Cs2KMn(CN)6 [P21/c]; DFT-r2SCAN; average on-site harmonic force constant for cesium 21 N/m; average on-site harmonic force constant for potassium 41 N/m; average on-site harmonic force constant for manganese 434 N/m; average on-site harmonic force constant for carbon 683 N/m; average on-site harmonic force constant for nitrogen 607 N/m
monoclinic NbSe2Br2 [C2/m, #12]; r2SCAN+rVV10; average on-site harmonic force constant for niobium 296 N/m; average on-site harmonic force constant for selenium 170 N/m; average on-site harmonic force constant for bromine 82 N/m
triclinic barium hexafluoroantimonate [P-1, #2]; r2SCAN+rVV10; average on-site harmonic force constant for barium 87 N/m; average on-site harmonic force constant for antimony 807 N/m; average on-site harmonic force constant for fluorine 163 N/m
trigonal PtZnF6 [P-31c, #163]; DFT-r2SCAN; average on-site harmonic force constant for zinc 163 N/m; average on-site harmonic force constant for platinum 827 N/m; average on-site harmonic force constant for fluorine 162 N/m